{"formula": "Y4Hf3O12", "sg": "P-1", "case": "(001) surface, ending in 2 O over Hf, from the bulk band edges", "xc": "HSE", "surface ionization potential (IP) [eV]": 7.80}
{"formula": "Sr2MnCrO6 (strontium manganese chromium oxide)", "sg": "#123", "xc": "r²SCAN+U", "G [GPa]": 115, "E-modulus [GPa]": 286, "Poisson coefficient": 0.25, "ρ [g/cm3]": 5.68, "hydrostatic bulk modulus [GPa]": 188, "A^U": 0.16}
{"formula": "Nb3TeBr4Cl3", "sg": "#156", "xc": "r²SCAN+rVV10", "ΔE_f [eV/atom]": -1.28}
{"formula": "intermetallic Sc2TiCo2", "sg": "#15", "xc": "r²SCAN", "magnetization M [μ_B/atom]": 0.00}
{"formula": "NbCoB", "sg": "Pnma", "xc": "r²SCAN", "ΔE_f [eV/atom]": -0.52}
{"formula": "SrThI6 (strontium thorium iodide)", "sg": "#15", "xc": "r²SCAN+rVV10", "hull distance [meV/atom]": 21, "atomization energy per atom [eV/atom]": 3.71, "ρ [g/cm3]": 4.75, "spin-orbit-corrected formation energy per atom [eV/atom]": -1.569}
{"formula": "Nd3MnAlS7 (neodymium manganese aluminum sulfide)", "sg": "#173", "case": "temperature: 600 K", "xc": "r²SCAN", "κ_L along a [W/m·K]": 0.93, "b-direction phonon thermal conductivity k_ph [W/m·K]": 0.93, "phonon thermal conductivity parallel to c [W/m·K]": 1.3}
{"formula": "intermetallic Sc2Cd", "sg": "#194", "xc": "r²SCAN", "lowest Γ-point phonon frequency excluding acoustic modes (imaginary reported as negative) [cm-1]": 80.97}
{"formula": "MgHgCdSe3 (magnesium mercury cadmium selenide)", "sg": "#156", "xc": "GGA-PBEsol", "ΔE_f [eV/atom]": -0.65}
{"formula": "(1 0 0) NaCaClBr2 surface", "sg": "#63", "case": "slab thickness = 8.2 Å", "xc": "SCAN+rVV10", "surface ionization potential (IP) [eV]": 6.51}
{"formula": "intermetallic ZrFeCo4Al2", "sg": "#141", "xc": "r²SCAN", "maximum local moment m_max [μ_B]": 2.98, "μ_0M_s [T]": 0.69, "magnitude of the spin polarisation P at the Fermi energy [%]": 99, "energy of the lowest non-ferromagnetic order relative to the ferromagnetic state [meV per magnetic atom]": 58}
{"formula": "CuAl2AsSe2", "sg": "#119", "xc": "r²SCAN", "hull distance [meV/atom]": 13, "atomization energy per atom [eV/atom]": 3.87, "ρ [g/cm3]": 4.40}
{"formula": "YPtP (yttrium platinum phosphide)", "sg": "#187", "xc": "r²SCAN", "ΔE_f [eV/atom]": -1.52}
{"formula": "AlGaAs (Al content 37.5%)/In0.1875Al0.1875Ga0.625As interface, (001) orientation, at the in-plane lattice constant of GaAs", "xc": "HSE06+SOC", "ΔE_c (In0.1875Al0.1875Ga0.625As relative to Al0.375Ga0.625As) [eV]": -0.296, "ΔE_v (Al0.375Ga0.625As relative to In0.1875Al0.1875Ga0.625As) [eV]": -0.181, "calculated band gap of Al0.375Ga0.625As [eV]": 1.812, "calculated band gap of In0.1875Al0.1875Ga0.625As [eV]": 1.336}
{"formula": "LaTi2AlC (lanthanum titanium aluminum carbide)", "sg": "#123", "xc": "r²SCAN", "remark": "doubtful: the cells may be in different spin or electronic states, so their differences needn't come from the stated change", "near-Fermi-level density of states (DOS, window half-width ≈ 0.2 eV) [states/eV per atom]": 0.965}
{"formula": "intermetallic V5Co", "sg": "#65", "xc": "r²SCAN", "magnetization M [μ_B/atom]": 0.03}
{"formula": "Rb3KBr4 (rubidium potassium bromide)", "sg": "#65", "xc": "r²SCAN+rVV10", "electron band mass [m₀]": 0.39}
{"formula": "Ba2AgSbO6", "sg": "#87", "xc": "SevenNet-0+D3(BJ) (machine-learned potential)", "compression modulus [GPa]": 97}
{"formula": "(1 0 0) PtSbAs surface", "sg": "#61", "xc": "r²SCAN+rVV10", "γ_surf [J/m^2]": 1.33}
{"formula": "GeSiF6", "sg": "Fmmm", "xc": "HSE", "calculated minimum vertical gap between the valence and conduction bands [eV]": 6.37, "calculated band gap with SOC [eV]": 5.92}
{"formula": "Bi4Ta2O11 (bismuth tantalum oxide)", "sg": "#2", "case": "Se substituting for O (site 4 of 11), substitution level 1/22", "xc": "DD-r²SCANH", "calculated widest gap in the density of states around E_F [eV]": 3.912, "calculated HOMO-LUMO gap [eV]": 3.912}
{"formula": "intermetallic MgCuIn4", "sg": "#140", "case": "neutral Cu-site vacancy, 24-atom cell, chemical potentials of the pure elements", "xc": "r²SCAN+SOC", "E_form [eV]": 0.51}
{"formula": "Sn2Si", "sg": "P3m1", "xc": "GGA-PBEsol", "ΔE_f [eV/atom]": 0.13}
{"formula": "SmRh2Si2 (samarium rhodium silicide)", "sg": "#139", "xc": "r²SCAN", "first-neighbor distance r(Rh–Si) [Å]": 2.39, "first-neighbor distance r(Sm–Si) [Å]": 3.13}
{"formula": "ThCrB4", "sg": "Pbam", "xc": "r²SCAN+SOC", "Cr orbital magnetic moment (spin quantization axis along a) [μ_B]": -0.030, "Cr orbital magnetic moment (spin quantization axis along b) [μ_B]": -0.030}
{"formula": "intermetallic ZrNb2Al", "sg": "#123", "case": "In substituting for Al, substitution level 1/8", "xc": "r²SCAN", "substitution energy [eV]": 0.38}
{"formula": "Pd2Be3B (palladium beryllium boride)", "sg": "#166", "xc": "DFT-LDA", "magnetization M [μ_B/atom]": 0.00}
{"formula": "HgVO3", "sg": "R-3c", "xc": "r²SCAN", "G [GPa]": 76, "E-modulus [GPa]": 205}
{"formula": "intermetallic PaRuIn", "sg": "#12", "xc": "r²SCAN", "real part of the dielectric constant at a wavelength of 633 nm": 3.6, "ε_2 at 633 nm": 19}
{"formula": "WC-type WN", "case": "Rh substituting for W, substitution level 1/18", "xc": "BLYP", "near-Fermi-level density of states (DOS, window half-width ≈ 0.4 eV) [states/eV per atom]": 0.454}
{"formula": "K3Al2As3 (potassium aluminum arsenide)", "sg": "#11", "xc": "r²SCAN+rVV10 and r²SCAN", "average LO phonon energy [meV]": 22}
{"formula": "L10 AgAu", "xc": "r²SCAN", "magnetization M [μ_B/atom]": 0.00}